Crystal; System; Functional; Full width at half height of the defect luminescence band at room temperature [eV]; Huang-Rhys factor of the defect
chalcopyrite-type ZnGeP₂; Sn at the P position; the study of a defect (r2SCAN, along one configuration coordinate); 0.24; 6.3